Calculated properties

| crystal | symmetry | method | result |
|---|---|---|---|
| Y₆Zn₂Ga | Immm, No. 71 | r²SCAN | partial DOS of Y 4d states at E_F per eV and Y atom 0.89; partial DOS of Zn 3d states at E_F per eV and Zn atom 0.015; partial DOS of Ga 4s states at E_F per eV and Ga atom 0.029; partial DOS of Ga 4p states at E_F per eV and Ga atom 0.28 |
| MgZr2Zn6 | P6/mmm | r²SCAN | partial DOS of Zr 4d states at E_F per eV and Zr atom 0.92; partial DOS of Zn 3d states at E_F per eV and Zn atom 0.012 |
| Ti₂WIn | P4/mmm, No. 123 | r²SCAN | partial DOS of Ti 3d states at E_F per eV and Ti atom 0.79; partial DOS of W 5d states at E_F per eV and W atom 0.43; partial DOS of In 5s states at E_F per eV and In atom 0.008; partial DOS of In 5p states at E_F per eV and In atom 0.24 |
| Sr₂Ca₃Pd₄ | P2₁/c, No. 14 | r²SCAN | partial DOS of Sr 4d states at E_F per eV and Sr atom 0.38; partial DOS of Ca 3d states at E_F per eV and Ca atom 0.29; partial DOS of Pd 4d states at E_F per eV and Pd atom 0.076 |
| Cu₃Al | Pmmm, No. 47 | r²SCAN | partial DOS of Cu 3d states at E_F per eV and Cu atom 0.089; partial DOS of Al 3p states at E_F per eV and Al atom 0.32 |
| Y₆Ir₅Ga₇ | P6₃/mcm, No. 193 | r²SCAN | partial DOS of Y 4d states at E_F per eV and Y atom 0.60; partial DOS of Ir 5d states at E_F per eV and Ir atom 0.35; partial DOS of Ga 4s states at E_F per eV and Ga atom 0.021; partial DOS of Ga 4p states at E_F per eV and Ga atom 0.37 |
| PtTi6N4 | Cmcm | r²SCAN | partial DOS of Pt 5d states at E_F per eV and Pt atom 0.30; partial DOS of Ti 3d states at E_F per eV and Ti atom 0.68; partial DOS of N 2p states at E_F per eV and N atom 0.072 |
| ScRu₃Ga₂ | Cmmm, No. 65 | r²SCAN | partial DOS of Sc 3d states at E_F per eV and Sc atom 0.23; partial DOS of Ru 4d states at E_F per eV and Ru atom 1.12; partial DOS of Ga 4s states at E_F per eV and Ga atom 0.022; partial DOS of Ga 4p states at E_F per eV and Ga atom 0.17 |
| CaIrZn₁₁ | C2/m, No. 12 | r²SCAN | partial DOS of Ca 3d states at E_F per eV and Ca atom 0.75; partial DOS of Ir 5d states at E_F per eV and Ir atom 0.57; partial DOS of Zn 3d states at E_F per eV and Zn atom 0.009 |
| YAuSb | P6₃/mmc, No. 194 | r²SCAN | partial DOS of Y 4d states at E_F per eV and Y atom 0.070; partial DOS of Au 5d states at E_F per eV and Au atom 0.005; partial DOS of Sb 5s states at E_F per eV and Sb atom 0.008; partial DOS of Sb 5p states at E_F per eV and Sb atom 0.014 |
| Ca₂Rh₄PtB₄ | Fmmm, No. 69 | r²SCAN | partial DOS of Ca 3d states at E_F per eV and Ca atom 0.052; partial DOS of Rh 4d states at E_F per eV and Rh atom 0.11; partial DOS of Pt 5d states at E_F per eV and Pt atom 0.12; partial DOS of B 2p states at E_F per eV and B atom 0.075 |
| Hf2V3Ge4 | P21/c | r²SCAN | partial DOS of Hf 5d states at E_F per eV and Hf atom 0.36; partial DOS of V 3d states at E_F per eV and V atom 1.13; partial DOS of Ge 4s states at E_F per eV and Ge atom 0.005; partial DOS of Ge 4p states at E_F per eV and Ge atom 0.076 |
| MgNi2Al3 | P4/mmm | r²SCAN | partial DOS of Ni 3d states at E_F per eV and Ni atom 0.38; partial DOS of Al 3p states at E_F per eV and Al atom 0.31 |
| TiTaSn | I4/mmm, No. 139 | r²SCAN | partial DOS of Ti 3d states at E_F per eV and Ti atom 0.88; partial DOS of Ta 5d states at E_F per eV and Ta atom 0.44; partial DOS of Sn 5s states at E_F per eV and Sn atom 0.005; partial DOS of Sn 5p states at E_F per eV and Sn atom 0.14 |
| Mg₂PtAl₃ | P6₃/mmc, No. 194 | r²SCAN | partial DOS of Pt 5d states at E_F per eV and Pt atom 0.12; partial DOS of Al 3p states at E_F per eV and Al atom 0.28 |
| Mg₂Pt₅ZnSi₂ | P4/mbm, No. 127 | r²SCAN | partial DOS of Pt 5d states at E_F per eV and Pt atom 0.37; partial DOS of Zn 3d states at E_F per eV and Zn atom 0.016; partial DOS of Si 3p states at E_F per eV and Si atom 0.47 |
| Zr₆PtSe₂ | P6̄2m, No. 189 | r²SCAN | partial DOS of Zr 4d states at E_F per eV and Zr atom 0.51; partial DOS of Pt 5d states at E_F per eV and Pt atom 0.19; partial DOS of Se 4p states at E_F per eV and Se atom 0.045 |
| SrRh₂Cu₃ | Cmcm, No. 63 | r²SCAN | partial DOS of Sr 4d states at E_F per eV and Sr atom 0.23; partial DOS of Rh 4d states at E_F per eV and Rh atom 0.83; partial DOS of Cu 3d states at E_F per eV and Cu atom 0.15 |
| PdCu3Zn4 | P4/mmm | r²SCAN | partial DOS of Pd 4d states at E_F per eV and Pd atom 0.19; partial DOS of Cu 3d states at E_F per eV and Cu atom 0.075; partial DOS of Zn 3d states at E_F per eV and Zn atom 0.008 |
| CaNiPd2Ga4 | R-3m | r²SCAN | partial DOS of Ca 3d states at E_F per eV and Ca atom 0.31; partial DOS of Ni 3d states at E_F per eV and Ni atom 0.45; partial DOS of Pd 4d states at E_F per eV and Pd atom 0.19; partial DOS of Ga 4s states at E_F per eV and Ga atom 0.053; partial DOS of Ga 4p states at E_F per eV and Ga atom 0.29 |
| Ag₆ReF₁₂ | R3̄, No. 148 | r²SCAN | partial DOS of Ag 4d states at E_F per eV and Ag atom 0.55; partial DOS of Re 5d states at E_F per eV and Re atom 1.61; partial DOS of F 2p states at E_F per eV and F atom 0.18 |
| ZrGa3 | I4/mmm | r²SCAN | partial DOS of Zr 4d states at E_F per eV and Zr atom 0.59; partial DOS of Ga 4s states at E_F per eV and Ga atom 0.015; partial DOS of Ga 4p states at E_F per eV and Ga atom 0.12 |
| Sr₂Y₃Te₆ | C2/m, No. 12 | r²SCAN+rVV10 | partial DOS of Sr 4d states at E_F per eV and Sr atom 0.28; partial DOS of Y 4d states at E_F per eV and Y atom 0.73; partial DOS of Te 5s states at E_F per eV and Te atom 0.002; partial DOS of Te 5p states at E_F per eV and Te atom 0.043 |
| Ca₂ZnSb₂ | Ibam, No. 72 | r²SCAN+rVV10 | partial DOS of Ca 3d states at E_F per eV and Ca atom 0.021; partial DOS of Zn 3d states at E_F per eV and Zn atom 0.002; partial DOS of Sb 5s states at E_F per eV and Sb atom 0.00; partial DOS of Sb 5p states at E_F per eV and Sb atom 0.073 |
| Cr5GeB2 | I4/mcm | r²SCAN | partial DOS of Cr 3d states at E_F per eV and Cr atom 0.40; partial DOS of Ge 4s states at E_F per eV and Ge atom 0.016; partial DOS of Ge 4p states at E_F per eV and Ge atom 0.082; partial DOS of B 2p states at E_F per eV and B atom 0.034 |
| Ac₂IrHg | R3̄m, No. 166 | r²SCAN | partial DOS of Ac 6d states at E_F per eV and Ac atom 0.87; partial DOS of Ac 5f states at E_F per eV and Ac atom 0.16; partial DOS of Ir 5d states at E_F per eV and Ir atom 0.19; partial DOS of Hg 5d states at E_F per eV and Hg atom 0.010 |
| Mg5Rh3 | I4/mmm | r²SCAN | partial DOS of Rh 4d states at E_F per eV and Rh atom 0.28 |
| SrRhGa₂ | Cmcm, No. 63 | r²SCAN | partial DOS of Sr 4d states at E_F per eV and Sr atom 0.35; partial DOS of Rh 4d states at E_F per eV and Rh atom 0.49; partial DOS of Ga 4s states at E_F per eV and Ga atom 0.050; partial DOS of Ga 4p states at E_F per eV and Ga atom 0.42 |
| InSbTe3 | P21/m | r²SCAN+rVV10 | partial DOS of In 5s states at E_F per eV and In atom 0.016; partial DOS of In 5p states at E_F per eV and In atom 0.008; partial DOS of Sb 5s states at E_F per eV and Sb atom 0.055; partial DOS of Sb 5p states at E_F per eV and Sb atom 0.024; partial DOS of Te 5s states at E_F per eV and Te atom 0.001; partial DOS of Te 5p states at E_F per eV and Te atom 0.10 |
| LiCo₅Al₆ | Cmmm, No. 65 | r²SCAN | partial DOS of Co 3d states at E_F per eV and Co atom 0.51; partial DOS of Al 3p states at E_F per eV and Al atom 0.17 |
| PdIn3Sn | C2/m | r²SCAN | partial DOS of Pd 4d states at E_F per eV and Pd atom 0.13; partial DOS of In 5s states at E_F per eV and In atom 0.096; partial DOS of In 5p states at E_F per eV and In atom 0.33; partial DOS of Sn 5s states at E_F per eV and Sn atom 0.078; partial DOS of Sn 5p states at E_F per eV and Sn atom 0.42 |
| YCo₂In₅ | Immm, No. 71 | r²SCAN | partial DOS of Y 4d states at E_F per eV and Y atom 0.33; partial DOS of Co 3d states at E_F per eV and Co atom 0.87; partial DOS of In 5s states at E_F per eV and In atom 0.040; partial DOS of In 5p states at E_F per eV and In atom 0.26 |